Calculated properties

When TaW2Nb in F-43m is calculated with PET-OMAD-S (machine-learned potential), the E_form is -0.05 eV/atom.
When Ti4RhAu7 in C2/m is calculated with r²SCAN, the E_form is -0.33 eV/atom.
When C16H14Cl2Cu2N2O2 in P21/c is calculated with r2SCAN+rVV10, the E_form is -0.16 eV/atom.
When Ca2In6SiGe in Amm2 is calculated with PET-OMat-S (machine-learned potential), the E_form is -0.12 eV/atom.